Calculated properties

r²SCAN+rVV10 run on tetragonal TiAl3(001) on a rhombohedral Bi2Te3(0001) substrate finished: shortest film–substrate distance = 2.70 Å
r²SCAN+rVV10 run on cubic YIr2(111) on a trigonal Ge2As2Te5(0001) substrate finished: shortest film–substrate distance = 2.45 Å
r²SCAN+rVV10 run on hexagonal Sc5Si3(10-10) on a PbFCl-type NdSF(001) substrate finished: shortest film–substrate distance = 2.46 Å, interfacial dipole = -1.38 eV
r²SCAN+rVV10 run on orthorhombic FeAl3Si2(001) on a hexagonal InN(11-20) substrate finished: shortest film–substrate distance = 1.83 Å, interfacial dipole = 0.14 eV
r²SCAN+rVV10 run on P63/mmc Sr(0001) on P42/m La2Pd2O5(110) finished: shortest film–substrate distance = 2.30 Å, interfacial dipole = -0.39 eV
r²SCAN+rVV10 run on R-3c Al6Ge5(10-11) on R-3 CaPtF6(01-12) finished: shortest film–substrate distance = 1.71 Å
r²SCAN+rVV10 run on fluorite-type PtIn2(110) on an orthorhombic GeF2(011) substrate finished: shortest film–substrate distance = 2.42 Å, interfacial dipole = 0.0585 eV
r²SCAN+rVV10 run on SnSe(100) [Pnma] on a trigonal SiO2(10-10) substrate finished: shortest film–substrate distance = 2.05 Å
r²SCAN+rVV10 run on bcc K(110) on an AlB2-type ThNi2(10-10) substrate finished: shortest film–substrate distance = 3.26 Å, contact potential Vc = -2.32 eV
r²SCAN+rVV10 run on orthorhombic Ru4Si3(001) on a rock-salt LiF(100) substrate finished: shortest film–substrate distance = 2.52 Å, interfacial dipole = 1.10 eV
r²SCAN+rVV10 run on rhombohedral Bi3Se4(0001) on a cubic HfO2(111) substrate finished: shortest film–substrate distance = 3.14 Å, interfacial dipole = -0.05 eV
r²SCAN+rVV10 run on monoclinic TaS3(10-1) on a fergusonite PrNbO4(22-1) substrate finished: shortest film–substrate distance = 2.28 Å, interfacial dipole = -0.06 eV
r²SCAN+rVV10 run on rock-salt CdO(100) on a SiO2(001) [P43212] substrate finished: shortest film–substrate distance = 1.61 Å, interfacial dipole = -1.60 eV
r²SCAN+rVV10 run on rutile IrO2(101) on a tetragonal InPS4(100) substrate finished: shortest film–substrate distance = 1.78 Å, interfacial dipole = -0.92 eV
r²SCAN+rVV10 run on fcc Cu(111) on an orthorhombic Ca3GeO(121) substrate finished: shortest film–substrate distance = 2.58 Å, interfacial dipole = 2.60 eV
r²SCAN+rVV10 run on β-Ta2N(10-10) on a HfO2(010) [Pbca] substrate finished: shortest film–substrate distance = 2.09 Å, interfacial dipole = -0.30 eV
r²SCAN+rVV10 run on Pm-3m TiIr3(100) on C2/c BiO2(100) finished: shortest film–substrate distance = 1.84 Å, interfacial dipole = 1.61 eV
r²SCAN+rVV10 run on kesterite Cu2ZnSnS4(001) on a β-In2S3(001) substrate finished: shortest film–substrate distance = 2.36 Å, interfacial dipole = -0.295 eV
r²SCAN+rVV10 run on hexagonal Cd(0001) on a cubic Lu2O3(110) substrate finished: shortest film–substrate distance = 2.36 Å, interfacial dipole = 1.31 eV
r²SCAN+rVV10 run on hexagonal AuSn(0001) on a C40 NbGe2(0001) substrate finished: shortest film–substrate distance = 2.48 Å
r²SCAN+rVV10 run on P-6m2 TaN(10-11) on P21/m PbTi3O7(100) finished: shortest film–substrate distance = 1.87 Å, interfacial dipole = 1.00 eV
r²SCAN+rVV10 run on A15 Nb3Te(110) on a rhombohedral RbErO2(10-14) substrate finished: shortest film–substrate distance = 2.05 Å, interfacial dipole = 3.50 eV
r²SCAN+rVV10 run on monoclinic TaSb2(10-1) on a cubic ZrO2(111) substrate finished: shortest film–substrate distance = 2.20 Å, interfacial dipole = 0.63 eV
r²SCAN+rVV10 run on hexagonal Pt2Si3(10-10) on a cubic InP(110) substrate finished: shortest film–substrate distance = 2.21 Å, interfacial dipole = 0.405 eV
r²SCAN+rVV10 run on trigonal Sb2Te(0001) on a hexagonal InGaO3(0001) substrate finished: shortest film–substrate distance = 2.57 Å, interfacial dipole = -0.39 eV
r²SCAN+rVV10 run on hexagonal PtSb(10-11) on a TiO2(100) [P42/mnm] substrate finished: shortest film–substrate distance = 2.10 Å, interfacial dipole = -0.50 eV
r²SCAN+rVV10 run on Fm-3m Pb(100) on Fm-3m RbI(100) finished: shortest film–substrate distance = 3.78 Å, interfacial dipole = 0.472 eV
r²SCAN+rVV10 run on bcc Nb(110) on a hexagonal MgTe(10-10) substrate finished: shortest film–substrate distance = 2.80 Å, interfacial dipole = 0.156 eV
r²SCAN+rVV10 run on Fm-3m Ni(110) on P-4m2 AlInAs2(100) [zincblende (110)] finished: shortest film–substrate distance = 2.35 Å, interfacial dipole = -0.21 eV
r²SCAN+rVV10 run on Pm-3m PrHg(111) on P-3m1 PtS2(0001) finished: shortest film–substrate distance = 2.64 Å, interfacial dipole = -2.75 eV
r²SCAN+rVV10 run on rhombohedral LaCuO3(01-12) on a tetragonal PdSe(001) substrate finished: shortest film–substrate distance = 2.07 Å, interfacial dipole = 0.614 eV
r²SCAN+rVV10 run on P63/mcm Hf5Si3(0001) on Fm-3m CaF2(111) finished: shortest film–substrate distance = 2.16 Å, interfacial dipole = 1.28 eV